DFT results

MgCoTi(PO4)3 (R3c) by r²SCAN+U → convex hull distance ΔE_hull 25 meV atom⁻¹, theoretical density 3.22 g/cm^3